Formula, Space group, Theory, Conventional cell volume (hexagonal axes) [Å³], Number of atoms in the cell
MgHfZr2, R-3m, DFT-r2SCAN, 277.3, 12